compound	symmetry	case	method	remark	result
triclinic C10H11NO3S	P-1, no. 2	-	r2SCAN+rVV10	-	absolute value of the nuclear quadrupole coupling constant of sulfur 5.24 MHz; highest-frequency S NQR line 2.63 MHz
tetragonal Au3In4La2Pd	P-4m2, no. 115	-	r²SCAN	-	reflectance at a wavelength of 450 nm 44 %; reflectance at a wavelength of 550 nm 51 %; reflectance at a wavelength of 633 nm 62 %; reflectance at a wavelength of 650 nm 62 %
orthorhombic Ba2O5Ta	Pnma, no. 62	(001) facet, Ba-terminated, with O beneath	r²SCAN	-	outward shift δz of outer Ba atoms with respect to mid-slab -0.24 Å
rhombohedral GaIn4PSb4	R3m, no. 160	-	MS-B86bl	-	N(E) within ~0.2 eV of E_F 0.082 states/eV per atom
triclinic As2S3SeSr	P1, no. 1	-	PET-OMAD-S (machine-learned potential)	-	transverse sound velocity v_t of the polycrystalline aggregate 1.308 km s⁻¹; Debye temperature derived from elastic moduli 146.1 K
rutile germania	-	As_Ge center, growth conditions most conducive to defect formation	r2SCAN with HSE06 band edges	further charges may be stable	defect formation enthalpy with the Fermi energy at midgap -0.14 eV
orthorhombic Fe4O5	Cmcm, no. 63	-	PBE+D3	D3 may have made this false	formation energy from the elements -1.12 eV/atom
Sr4Fe3IrSi4	Pm	-	r2SCAN+rVV10	-	average Sr Bader charge 1.20 e; average Fe Bader charge 0.06 e; average Ir Bader charge -1.97 e; average Si Bader charge -0.75 e
tetragonal CuMo	P4/mmm, no. 123	(110) facet, 3.6 Å thick film	r2SCAN+rVV10	-	N(E) within ~0.2 eV of E_F 0.598 states/eV per atom
orthorhombic Hf2NZr	Cmmm, no. 65	-	r²SCAN	-	N(E) within ~0.2 eV of E_F 0.417 states/eV per atom; average v_F 4.273 10⁵ m/s; intraband plasma frequency ω_p (isotropic average) 3.750 eV; (ρλ)_avg over directions 18.12 10⁻¹⁶ Ω m²
tetragonal Ba3O12SrTi4	I4mm, no. 107	V_O center, 8c lattice site at (0.25, 0.25, 0.48) in reduced coordinates	r2SCAN with HSE06 band edges	further charges may be stable; By its imaginary polar vibration the perfect crystal would distort at 0 K, and these numbers are for the undistorted form	ε(+2/+1) − E_v 3.26 eV; E_c − ε(+2/+1) 0.07 eV
Ag2W2O7	P-1	interstitial Ag, in equilibrium with the phases into which the crystal would decompose	r2SCAN with HSE06 band edges	further charges may be stable	defect formation enthalpy with the Fermi energy at midgap 0.91 eV
trigonal Ag4AuCoSn6	P-3m1, no. 164	-	SG4	-	calculated bandgap 0.00 eV
monoclinic BiFeO6Sr2	P2_1/m, no. 11	-	r2SCAN+U	-	shear elastic modulus 69 GPa; E 179 GPa
orthorhombic vanadium monoboride (010) contact to wurtz-stannite Cu2MgSiS4(010)	-	-	r2SCAN+rVV10 with HSE06 band edges	this method failed a lab check: a barrier's change between two metals on one substrate	Φ_Bn 1.70 eV; Φ_Bp 1.41 eV
rhombohedral Sb3ScTe6	R-3m, no. 166	Sb_Te center, 6c site (0, 0, 0.21), most favorable growth conditions for this defect	r2SCAN+rVV10 with HSE06 band edges	-	defect formation enthalpy with the Fermi energy at midgap 0.27 eV